DFT results

Sn2Se (tin selenide) [#194] by BEEF-vdW → lowest optical phonon at the zone centre (negative if imaginary) -79.78 cm⁻¹
CaMgAsCl [#166] by PBEsol+D3(BJ) (remark: doubtful: it relaxed to a cell whose proportions differ from the given one's by over 8%) → lowest optical phonon at the zone centre (negative if imaginary) 85.08 cm⁻¹
Hf2Nb2VN5 [P3m1] by PET-OMAD-S (machine-learned potential) → lowest optical phonon at the zone centre (negative if imaginary) 74.85 cm⁻¹
K2Li2SnSe4 [C2/m] by HSE12 → lowest optical phonon at the zone centre (negative if imaginary) 66.60 cm⁻¹
GeS2 [#92] by HSE06 → lowest optical phonon at the zone centre (negative if imaginary) 46.31 cm⁻¹
Ga4AlAsBi4 [#160] by PBEsol (remark: metallic, and in good metals electrons carry most of the heat; the lattice part leaves out scattering by electrons, so may be too high) → lowest optical phonon at the zone centre (negative if imaginary) 23.70 cm⁻¹, mean lattice thermal conductivity at 300 K 5.728 W/(m K), lattice thermal conductivity across the c axis at 300 K 6.211 W/(m K)
In5P4Sb [#119], -1% equibiaxial strain in (001) by PET-OMAD-S (machine-learned potential) → lowest optical phonon at the zone centre (negative if imaginary) 37.99 cm⁻¹
CS14 [#166], under an applied pressure of 3 GPa by r2SCAN+D3(BJ) → lowest optical phonon at the zone centre (negative if imaginary) 37.38 cm⁻¹
Li2AgAuHfS4 [#23] by PET-OMAD-S+D3(BJ) (machine-learned potential) → lowest optical phonon at the zone centre (negative if imaginary) -38.94 cm⁻¹
AcSCl [#216], +1% equibiaxial strain in (111) by BEEF-vdW → lowest optical phonon at the zone centre (negative if imaginary) 138.2 cm⁻¹
3R-LaCuO2 by HSE06 → lowest optical phonon at the zone centre (negative if imaginary) 115.8 cm⁻¹
RaSnF6 (radium tin fluoride) [#148], under an applied pressure of 12 GPa by PBEsol → lowest optical phonon at the zone centre (negative if imaginary) 117.0 cm⁻¹, mean electronic relative permittivity 2.720, long-wavelength refractive index (mean over directions) 1.649, birefringence (extraordinary less ordinary index) 0.033